Computed values

r²SCAN run on TiAu in P4/nmm, on the lattice of TiCu finished: resistivity at 300 K = 9 μΩ cm